formula, space group, case, theory, remark, result
Mg₂GeS₄, #62, "Ge self-interstitial (Geᵢ), growth conditions giving the lowest defect formation energy", r²SCAN with HSE06 band edges, further charges may be stable, formation energy with Fermi level in mid gap 2.53 eV
Er₂Si₂O₇, #14, -, r²SCAN, -, "rms displacement at 298 K (Er, a) 0.075 Å; rms displacement at 298 K (Er, b) 0.061 Å; rms displacement at 298 K (Er, c) 0.064 Å; rms displacement at 298 K (Si, a) 0.060 Å; rms displacement at 298 K (Si, b) 0.062 Å; rms displacement at 298 K (Si, c) 0.065 Å"
Nb₂BaLiO₆F, #119, -, r²SCAN, -, "electrons per atom (filled shells, Ba 5p) 5.9; band centre from the valence band top (filled shells, Ba 5p) -10.52 eV; electrons per atom (filled shells, Nb 4d) 2.6; band centre from the valence band top (filled shells, Nb 4d) -3.79 eV; electrons per atom (filled shells, O 2p) 4.9; band centre from the valence band top (filled shells, O 2p) -2.46 eV"
AlWTi₂, #123, -, r²SCAN, -, mean Bader basin volume (Ti) 11.0 Å³; mean Bader basin volume (W) 23.4 Å³; mean Bader basin volume (Al) 19.1 Å³
C₁₄H₂₈Eu₂N₄O₂₄, #2, -, r²SCAN+rVV10 shifted to the HSE06 gap, -, onset of direct absorption at 1 per μm 3.34 eV; computed onset above band gap 0.13 eV; onset of direct absorption at 10 per μm 5.91 eV; direct absorption at 589 nm 0.00 per μm; efficiency of an ideal solar cell 0.5 μm thick by direct absorption 1.7 %
Cu₂RuY₈, #12, -, r²SCAN+D3(BJ)-ATM, -, volume 25.4 Å³/atom
YbO₃H₃, #148, -, r²SCAN, -, volume 9.8 Å³/atom
IrCo₂Sc₄, #166, -, r²SCAN + SOC, -, "orbital moments (spins along a, Co) 0.044 μB; orbital moments (spins along a, Ir) 0.011 μB; orbital moments (spins along [0.50 1 0.26], Co) 0.045 μB; orbital moments (spins along [0.50 1 0.26], Ir) 0.011 μB"
ordered Mg₀.₅Cd₀.₂₅Zn₀.₂₅O, #166, +3% [0001] uniaxial strain, LDA+U, -, computed smallest direct gap 1.768 eV
Ag₃KTeSe, #2, "wavelength: 780, thickness: 2000, diameter: 20, bias: 3, gap: HSE06, bands: semilocal, electron mobility: 600", AMSET (on r²SCAN's bands), with an input set by hand, mobility of holes in the photodiode 12.7 cm²/(V s)
In₂Pt₃, #194, "Ge at the In position (GeIn) (site 1 of 3), 1 out of 16", r²SCAN, -, density of states within about 0.4 eV of the Fermi level 0.211 states/eV per atom
C₉H₁₆O₅Si₂, #15, -, r²SCAN+rVV10, -, volume 8.5 Å³/atom
Ni₅SrSi₂P, #63, -, r²SCAN, -, volume 13.8 Å³/atom
FrSbAs₂O₈, #147, -, r²SCAN, -, computed least direct gap 3.43 eV; computed band gap with spin-orbit coupling 3.20 eV; computed least direct gap with spin-orbit coupling 3.37 eV
In₂Sb₄Se₄Te₅, #8, -, r²SCAN+D3(BJ), -, volume 29.9 Å³/atom
ordered ZnIn₁.₅Ga₄.₅, #71, -, r²SCAN, -, states at the Fermi level per eV per atom of its element (Zn 3d) 0.012; states at the Fermi level per eV per atom of its element (In 5s) 0.13; states at the Fermi level per eV per atom of its element (In 5p) 0.21; states at the Fermi level per eV per atom of its element (Ga 4s) 0.081; states at the Fermi level per eV per atom of its element (Ga 4p) 0.27
Al₂Se₃, #156, T = 300 K, r²SCAN+rVV10, -, lattice thermal conductivity 7.6 W/(m K); isotopically pure lattice thermal conductivity 7.9 W/(m K); lattice thermal conductivity in 100 nm grains 5.2 W/(m K); lattice thermal diffusivity 4.7 mm²/s; isochoric heat capacity 1.64 MJ/(m³ K); heat capacity weighted anharmonic linewidth percent of frequency 1.8
Sr2MgBiP, Cmc21, -, r²SCAN+rVV10, -, energy above hull 68 meV/atom; cohesive energy 3.43 eV/atom; density 4.83 g/cm³; formation energy with spin-orbit coupling -1.055 eV/atom
NiTlK₂F₆, #148, -, r²SCAN+U shifted to the HSE06 gap, -, computed onset above band gap 0.65 eV; onset of direct absorption at 10 per μm 2.56 eV; direct absorption at 589 nm 0.00 per μm; efficiency of an ideal solar cell 0.5 μm thick by direct absorption 6.1 %
Cs2LiBr3, Cmcm, -, the RPA on the volume (on r²SCAN's orbitals), -, volume by the RPA 35.03 Å³ per atom
FeW₃B₄, #25, -, r²SCAN, -, resistivity times mean free path along worst axis 28.1 ×10⁻¹⁶ Ω m²
La₃Ge₃Br₂, #12, -, r²SCAN+rVV10, -, states at the Fermi level per eV per atom of its element (La 5d) 0.45; states at the Fermi level per eV per atom of its element (La 4f) 0.072; states at the Fermi level per eV per atom of its element (Ge 4s) 0.009; states at the Fermi level per eV per atom of its element (Ge 4p) 0.13; states at the Fermi level per eV per atom of its element (Br 4p) 0.021
Ba4Bi2O, I4/mmm, "(001) surface, ending in Ba over Bi, from the bulk band edges", HSE06, -, surface ionization energy 3.67 eV
UCuRbSe₃, #63, -, r²SCAN+rVV10, -, computed band gap 0.42 eV